DFT results

Within r²SCAN+rVV10, Na2TlAg3S3 (P21/m) is found to have a volume of the unit cell of 391.3 Å³, a number of formula units Z of 2 and a volume per atom of 21.74 Å³.
In2Sb2Te3SSe2 (Pm) was studied in PET-OMat-S+D3(BJ) (machine-learned potential), where its volume of the unit cell equals 300.2 Å³ and its number of formula units Z equals 1.
Within Stillinger-Weber (force field), Zn5Se2Te3 (I-4m2) is found to have a volume of the unit cell of 523.0 Å³, a number of formula units Z of 2 and a volume per atom of 26.15 Å³.
Within r2SCAN, CaCu2O3 (Pmmn) is found to have a volume of the unit cell of 146.5 Å³, a number of formula units Z of 2 and a volume per atom of 12.21 Å³.